Calculated properties

Task: estimate the DFT (r2SCAN) result for MgZnAl₆ intermetallic (space group Amm2, No. 38).
Answer: hyperbolic bandwidth 0.00 eV and absorptive part ε2 of the interband dielectric function averaged from 800 to 2500 nm 60

Q: What does DFT (r2SCAN) give for SrMgAu₂ intermetallic (space group R-3m, No. 166)?
A: The hyperbolic bandwidth is 0.00 eV and the absorptive part ε2 of the interband dielectric function averaged from 800 to 2500 nm is 23.

Task: estimate the DFT (r2SCAN) result for Ca₃Mg₇Zn₄ intermetallic (space group C2/m, No. 12).
Answer: hyperbolic bandwidth 0.00 eV and absorptive part ε2 of the interband dielectric function averaged from 800 to 2500 nm 47

Q: What does DFT (r2SCAN) give for Mg₆RhPd₂ intermetallic (space group P-3m1, No. 164)?
A: The hyperbolic bandwidth is 0.00 eV and the absorptive part ε2 of the interband dielectric function averaged from 800 to 2500 nm is 40.